DFT results

In migration by the vacancy mechanism in YOF (R-3m) (rhombohedral, on Y's site, paired with a vacancy of Y, charge -3) was studied in HSE06, where its migration energy in the (0 0 1) plane equals 2.98 eV and its energy of the highest-lying transition state in which the impurity atom moves equals 1.89 eV.

H diffusing interstitially in MgO (magnesium monoxide) (charge state +1) was studied in r2SCAN, where its 3D migration energy barrier E_m equals 0.34 eV.